DFT results

crystal, space group, method, result
MgYPt2Al2, P-3m1, DFT-PBEsol, unit cell volume 107.0 Å³; number of atoms in the cell 6
tetragonal CsPb2Br5, I4/mcm, "PBEsol, at 300 K with vibrations, on the crystal relaxed again in that", unit cell volume (32 atoms) 1124 Å³; volume per atom 35.11 Å³
HfCdB, P-3m1, r2SCAN+rVV10, unit cell volume (Z = 2) 93.06 Å³
Ni15AlSn4, P4/mmm, DFT-r2SCAN, unit cell volume 244.8 Å³; number of atoms in the cell 20
perovskite RbMnF3, Pm-3m, r2SCAN+U, unit cell volume (Z = 1) 76.45 Å³; volume per atom 15.29 Å³
SrSiCO, P3m1, DFT-PBEsol, unit cell volume (4 atoms) 68.64 Å³
beta-MoGe2, I4/mmm, WC, unit cell volume 89.65 Å³; number of atoms in the cell 6
Nb8Ir, Fmmm, DFT-r2SCAN, unit cell volume 627.1 Å³; number of atoms in the cell 36
ScRh2Si2, I4/mmm, PET-OMAD-S (machine-learned potential), unit cell volume (Z = 2) 151.4 Å³; volume per atom 15.14 Å³
Mg2Rh3P, P4_132, DFT-r2SCAN, unit cell volume 357.1 Å³; number of atoms in the cell 24
rutile SnO2, P4_2/mnm, DFT-PBEsol, unit cell volume 73.11 Å³; number of atoms in the cell 6
Mo2RuCo3, R-3m, PET-OMat-S (machine-learned potential), unit cell volume (hexagonal axes) 229.3 Å³; number of formula units Z 3; volume per atom 12.74 Å³